crystal; space group; theory; remark; result
Hg4InFeO7; P6_3/mmc, #194; PBE+U; another spin order may be lower; magnetic moment per formula unit 5.04 μB
Pt2Se3; R-3m; optB86b-vdW; -; total spin moment per formula unit 0.00 μB
Y3CoNi2; Pnma; r2SCAN; -; total magnetic moment 0.00 μB/formula unit
Sc3IrS6; Fdd2, #43; r2SCAN+rVV10; -; magnetic moment per formula unit 0.00 μB
CoNi2Cu2Al5; P4mm, #99; r2SCAN; another spin order may be lower; magnetic moment 0.85 μB per formula unit
TbHfF7; P2_1/m, #11; PBE; 4f moments left out; total spin moment 0.00 μB/formula unit
MnCo2Pt8; C2/m, #12; MS-PBEl; -; magnetic moment 9.65 μB per formula unit
SnGeO3; R-3, #148; HSE06; -; total magnetic moment 0.00 μB per formula unit
Sc2Co21B6; Fm-3m; r2SCAN; -; net magnetic moment 29.12 μB per formula unit
Hg16Cd15AuO16Se16; P1, #1; r2SCAN; the magnetic order is undecided; total spin moment per formula unit 0.97 μB
Sc4PtGa3; Amm2, #38; r2SCAN; the magnetic order is undecided; magnetic moment 0.55 μB/formula unit
Fe8Sn; R-3, #148; r2SCAN; -; total magnetic moment 20.85 μB per formula unit
AgHgSBr; Pmma, #51; r2SCAN+D4; -; net magnetic moment 0.00 μB per formula unit
V2MnRu3; P4/mmm; PBEsol; not the ground state; total magnetic moment 4.23 μB per formula unit
TmPdPtSn; F-43m; PBE; 4f moments left out; total spin moment per formula unit 0.00 μB
Zn4P2BrCl; I-42m, #121; r2SCAN; -; magnetic moment 0.00 μB/formula unit
PbSnO2; P4mm; r2SCAN; -; magnetic moment 0.00 μB/formula unit
CrFeRh2; Pmmm, #47; LDA; "doubtful; other calculations of this phase find no net moment"; magnetic moment per formula unit 1.99 μB
Ag2MnPbS4; I-42m, #121; r2SCAN; another spin order may be lower; magnetic moment 3.05 μB/formula unit
Cu5InTe4; P1, #1; r2SCAN+rVV10; -; total spin moment 0.00 μB per formula unit
Fe4PtNi5; P2/m, #10; LAK; another spin order may be lower; magnetic moment 15.68 μB/formula unit
Ni2O2F; P-1, #2; r2SCAN; -; net magnetic moment 0.00 μB per formula unit
Ba2CrMoO6; I4/mmm; r2SCAN+U; -; net moment m per formula unit 0.00 μB
Sc3Ni4Si4; Immm, #71; r2SCAN; -; total magnetic moment 0.00 μB per formula unit